DFT results

compound & symmetry & method & result \\
\hline
Ga$_2$Al$_2$P$_3$As & Amm2, no. 38 & PBEsol+D3 & unit cell volume 333.3 Å³; number of formula units Z 2 \\
TaIr$_2$Zn & Fm-3m, no. 225 & DFT-PBE & volume of the unit cell (16 atoms) 245.3 Å³; volume per atom 15.33 Å³ \\
Ni$_2$RhBe$_3$ & P4/mmm, no. 123 & DFT-r2SCAN & unit cell volume 56.34 Å³; number of formula units Z 1 \\
PrFeGa$_3$ & P4/mmm, no. 123 & DFT-PBE & unit cell volume 279.6 Å³; number of atoms in the cell 15; volume per atom 18.64 Å³ \\
Gd$_3$TlB$_4$ & P-6m2, no. 187 & DFT-r2SCAN & unit-cell volume (Z = 1) 129.1 Å³ \\
full-Heusler TiMnRh$_2$ & - & DFT-r2SCAN & unit-cell volume (Z = 4) 229.3 Å³; volume per atom 14.33 Å³ \\
monoclinic WO3 & P21/c & DFT-PBEsol & unit cell volume (Z = 8) 439.9 Å³; volume per atom 13.75 Å³ \\
B2 AgCd & - & PBEsol+D3(BJ) & unit cell volume (Z = 1) 34.24 Å³; volume per atom 17.12 Å³ \\
Li$_6$CuAsS$_2$ & P6$_3$/mmc, no. 194 & DFT-r2SCAN & cell volume (20 atoms) 307.8 Å³ \\
K$_2$LaSbTe$_4$ & P2/m, no. 10 & r2SCAN+rVV10 & unit cell volume 295.0 Å³; number of atoms in the cell 8; volume per atom 36.88 Å³ \\
Y$_3$Al$_2$B$_3$O$_{12}$ & Ia-3d, no. 230 & DFT-r2SCAN & cell volume V 1482 Å³; number of atoms in the cell 160 \\
KSrAs & F-43m, no. 216 & DFT-PBEsol & unit cell volume (Z = 4) 420.3 Å³ \\
NiLi & Pm-3m, no. 221 & DFT (LDA) & unit cell volume 20.16 Å³; number of atoms in the cell 2 \\
Pd$_4$CuZn$_3$ & I4/mmm, no. 139 & DFT-r2SCAN & cell volume (16 atoms) 219.2 Å³; volume per atom 13.70 Å³ \\
Lu2In & P63/mmc & SevenNet-l3i5 (machine-learned potential) & unit cell volume (6 atoms) 159.4 Å³ \\
KRaCuF$_6$ & P312, no. 149 & DFT-r2SCAN & cell volume (9 atoms) 164.6 Å³ \\
Ca$_4$Cl$_3$FAt$_4$ & I-42m, no. 121 & rVV10 & cell volume V 725.5 Å³; number of atoms in the cell 24 \\
Mn2NiGe & P4/mmm & DFT (LDA) & cell volume (4 atoms) 44.60 Å³; volume per atom 11.15 Å³ \\
LaYAl2O6 & P-3m1 & MACE-MPA-0+D3(BJ) (machine-learned potential) & cell volume (Z = 1) 126.2 Å³ \\
Ca8TeS7 & Fm-3m & DFT-r2SCAN & unit cell volume 1553 Å³; number of formula units Z 4; volume per atom 24.26 Å³ \\
TiWSi$_4$ & Amm2, no. 38 & DFT-r2SCAN & conventional cell volume 167.2 Å³; number of formula units Z 2 \\
Sc$_2$YGaN$_4$ & R3m, no. 160 & r2SCAN+D3(BJ) & unit-cell volume (hexagonal axes, 24 atoms) 276.8 Å³ \\
AgIn & R-3m & PET-OMAD-S (machine-learned potential) & cell volume (hexagonal axes, 6 atoms) 119.3 Å³ \\
ordered Hf$_{0.5}$Ti$_{0.5}$O$_2$ & I4$_1$md, no. 109 & DFT-r2SCAN & unit cell volume (24 atoms) 275.5 Å³ \\